Mg2Si5N8 (Cc) by r2SCAN => highest phonon frequency 1124 cm-1, highest longitudinal phonon frequency at gamma 1124 cm-1, mean phonon frequency 564 cm-1, Debye temperature of the mean phonon frequency 1082 K, widest phonon gap 8 cm-1, zero point energy 104.9 meV/atom
monoclinic V2USe6 (C2/m, No. 12) by r2SCAN+rVV10 => sizes of spin moments (with spin-orbit coupling, U) 0.97 μB, sizes of spin moments (with spin-orbit coupling, V) 1.54 μB, sizes of spin moments (with spin-orbit coupling, Se) 0.11 μB, net spin moment (with spin-orbit coupling) 3.93 μB per formula unit
orthorhombic AuCsTe (Pmma, No. 51) by r2SCAN+rVV10 shifted to the HSE06 gap => refractive index at long wavelengths 2.45, electronic permittivity 5.99, refractive index at 589 nm 2.80, birefringence at long wavelengths 0.585, birefringence at 589 nm 1.072, onset of direct absorption at 1 per μm 2.29 eV
Na2Cm2Ti3O10 (I4/mmm) by r2SCAN => volume 12.2 Å³/atom
triclinic C30H30N2O16Y2 (P-1, No. 2) by r2SCAN => r2SCAN gap without the coupling 3.51 eV
Sc2CuGa2 (C2/m) by r2SCAN => permittivity at 633 nm (ε1) -2.8, permittivity at 633 nm (ε2) 13
orthorhombic ZnSiAs2 (Pmc21, No. 26), carriers: holes by HSE06 with spin-orbit coupling where it matters, averaged at 300 K, over all directions => mean hole mass in HSE06 0.32 mₑ
film of Fe3Si(110) (Fm-3m) on Sb2S3(100) (Pnma) by r2SCAN+rVV10 with HSE06 band edges (remark: this method failed a lab check: a barrier's change between two metals on one substrate) => electron barrier 0.57 eV, hole barrier 1.22 eV